Calculated properties

Task: estimate the r2SCAN+U+rVV10 result for CaMn3Cl8 [R-3m, No. 166].
Answer: shortest Mn–Cl bond length 2.55 Å and shortest Ca–Cl bond length 2.70 Å

Q: What does r2SCAN+rVV10 give for MnPS3(001)/ZnGa2O4(111)?
A: The interfacial work of separation is 0.691 J/m2, the minimum distance across the interface d_min is 2.32 Å and the interface dipole barrier is -1.02 eV.

Q: What does r2SCAN give for the (001) surface of Y3Ni2RhAs3 [Cmcm] (no spin)?
A: The electron work function is 2.4 eV.

Task: estimate the PET-OMAD-S (machine-learned potential) result for InAl4P3Sb2 [R3m].
Answer: lowest optical phonon frequency at Γ (imaginary shown as negative) 34.95 cm⁻¹, average κL at 300 K 15.49 W/m-K, phonon thermal conductivity κph in the plane normal to c at 300 K 19.33 W/m-K and orientation-averaged phonon thermal conductivity at 300 K for isotopically pure material 15.60 W/m-K

Task: estimate the r2SCAN result for K2Zn3SiAs4 [C222, No. 21].
Answer: shortest Si–As bond length 2.41 Å, shortest Zn–As bond length 2.52 Å and shortest K–As bond length 3.46 Å

Task: estimate the WC result for LaZrNbO6 [P-31c, No. 163].
Answer: calculated electronic band gap 3.9 eV

Q: What does r2SCAN give for CaMg14ZnO16 [Pmmm, No. 47]?
A: The CBM effective mass is 0.37 mₑ.

Q: What does r2SCAN with HSE06 band edges give for C replacing N (C_N) in wurtsalt ZnZrN2 [P3m1, No. 156] (Wyckoff position 1c at (2/3, 1/3, 0.19)) (remark: further charges may be stable)?
A: The ZPL energy for electron capture by the 0 charge state is 2.51 eV, the reorganization energy for electron capture by the q = 0 defect is 0.51 eV, the average vibrational quantum for electron capture by a centre of charge 0 is 54 meV, the Huang–Rhys factor (lower bound) for electron capture in the 0 charge state is 9.6, the classical electron capture barrier ΔEb (initial charge 0) is 1.93 eV and the emission peak energy for radiative electron capture in charge state 0 is 1.99 eV.

Q: What does PBEsol+DMFT give for titanium(II) fluoride [R3m, No. 160]?
A: The calculated electronic band gap is 0.8 eV.

Q: What does r2SCAN give for a Sm3InS6(131) slab [Cmc21, No. 36]?
A: The surface energy γ is 0.7 J/m2.

Task: estimate the r2SCAN result for Mg5Zn3 [C2/m, No. 12].
Answer: heat of formation 0.0 eV atom⁻¹

Q: What does a dielectric-dependent hybrid with spin–orbit coupling give for the β-Al0.5In0.25Ga1.25O3–β-Al0.5In0.5GaO3 heterointerface (substrate: β-Al0.5In0.5GaO3(001))?
A: The barrier height for electrons going from β-Al0.5In0.25Ga1.25O3 to β-Al0.5In0.5GaO3 is -0.156 eV, the calculated bandgap of β-Al0.5In0.25Ga1.25O3 is 4.90 eV and the calculated bandgap of β-Al0.5In0.5GaO3 is 4.66 eV.

Task: estimate the r2SCAN result for double perovskite La2MgGeO6.
Answer: maximum phonon frequency 725 cm⁻¹, phonon band centre 341 cm⁻¹, Debye temperature ΘD based on the mean phonon frequency ⟨ω⟩ 654 K, largest phonon DOS gap 17 cm⁻¹, phonon zero-point energy EZP 63.4 meV atom⁻¹ and constant-volume specific heat capacity at 298 K 0.413 J g⁻¹ K⁻¹

Task: estimate the rVV10 result for SnSiS2Te2 [P21, No. 4].
Answer: CBM effective mass 0.89 mₑ

Q: What does r2SCAN give for Pd2RuF8 [C2/m, No. 12]?
A: The heat of formation is -1.6 eV atom⁻¹.

Task: estimate the PET-MAD-S 1.6 (machine-learned potential) result for BAl2PAs2 [I-4m2, No. 119] (remark: without LO-TO splitting).
Answer: highest phonon wavenumber at q = 0 (without LO–TO splitting) 593 cm⁻¹

Q: What does r2SCAN give for Na6Au2Ga [R-3m, No. 166]?
A: The ⟨q_Bader⟩(Na) is 0.73 e, the ⟨q_Bader⟩(Au) is -1.89 e and the ⟨q_Bader⟩(Ga) is -0.62 e.

Q: What does r2SCAN give for ZnBeSe2 [I-42d, No. 122]?
A: The ion-clamped dielectric constant is 5.99, the ionic dielectric constant ε_ion is 2.66, the index of refraction (n) is 2.45, the birefringence is 0.031, the optical reflectivity at photon energies below Eg is 0.176 and the clamped-ion polarisability is 11.8 Å³ per formula unit.

Task: estimate the HSE06 result for Mn8O13F3 [Pm, No. 6].
Answer: calculated electronic band gap 0.8 eV

Task: estimate the r2SCAN result for CsCl-type ruthenium monosilicide [Pm-3m, No. 221].
Answer: compression modulus 281 GPa

Q: What does r2SCAN give for Cs2KPa2O7 [I4/mmm, No. 139]?
A: The absorptive part of the interband relative permittivity at 3 eV is 0.06 and the absorptive part of the interband relative permittivity at 5 eV is 2.5.

Q: What does HSE12s give for Ti2HfBi [P4/mmm] (on the lattice of Ti2TaBi)?
A: The calculated electronic band gap is 0.0 eV.

Q: What does HSE06 give for K2LiIrH6 [P-3m1, No. 164]?
A: The calculated electronic band gap is 4.6 eV.

Task: estimate the r2SCAN result for BeSiAsP [Cc].
Answer: pressure derivative of the band gap -23.4 meV/GPa, calculated band gap volume deformation potential 2.15 eV, calculated derivative of the smallest direct gap with respect to ln V 2.15 eV and hydrostatic bulk modulus 91.7 GPa

Q: What does HSE06 give for Cd replacing Zn (Cd_Zn) in amorphous In–Ga–Zn–O (14.3 at.% In, 14.3 at.% Ga, 14.3 at.% Zn and 57.1 at.% O) (⟨…⟩ over sites) (remark: this method missed its lab check; a learned potential made the glass)?
A: The ε_vert(+1→0) − E_VBM is 1.67 eV and the vertical defect level below Ec, charge state +1 to 0 is 0.99 eV.

Task: estimate the r2SCAN result for Rh4Zn3Si [I4/mmm, No. 139].
Answer: rhodium electric field gradient (Vzz) -2.27 ×10²¹ V/m², EFG asymmetry parameter η at the Rh site 0.85, silicon electric field gradient (Vzz) 0.09 ×10²¹ V/m² and EFG asymmetry parameter η at the Si site 0.00

Q: What does WC give for ThTlAuS3 [Cmcm]?
A: The harmonic average of the effective mass of holes over crystal directions is 0.829 mₑ.

Task: estimate the r2SCAN result for BaNi4Ga2 [P42/mnm, No. 136].
Answer: plasma energy 3.26 eV, √⟨v_F²⟩ 3.61 ×10⁵ m/s, ρλ 18.6 ×10⁻¹⁶ Ω m², minimum plasma frequency 2.65 eV, ħω_p (max) 4.22 eV and figure of merit ρλ along the optimal transport axis 10.9 ×10⁻¹⁶ Ω m²

Task: estimate the r2SCAN+rVV10 result for C2/m CuAl(001) on Pca21 CoAsS(010).
Answer: minimum distance across the interface d_min 2.28 Å and interface dipole barrier -1.43 eV

Q: What does r2SCAN give for GdLu7O12 [I212121, No. 24]?
A: The gadolinium electric field gradient (Vzz) is -16.5 ×10²¹ V/m², the EFG asymmetry parameter η at the Gd site is 0.65, the Gd quadrupolar coupling magnitude is 506 MHz and the highest zero-field quadrupole resonance frequency of the Gd nuclei is 270 MHz.

Task: estimate the r2SCAN result for strontium hexafluoroplumbate(IV) [R-3, No. 148] (lattice fixed to that of BaPbF6).
Answer: ⟨ε∞⟩ 2.475, long-wavelength refractive index n∞ averaged over polarisation directions 1.573 and optical anisotropy Δn (ne − no) 0.068

Task: estimate the r2SCAN result for La3IrGa3 [C2/m, No. 12].
Answer: per-atom electron population of the occupied La(5d) states 2.1, band center ε_5d − EF of occupied La states -1.85 eV, per-atom electron population of the occupied La(4f) states 0.2, band center ε_4f − EF of occupied La states -1.32 eV, per-atom electron population of the occupied Ir(5d) states 8.0 and band center ε_5d − EF of occupied Ir states -2.56 eV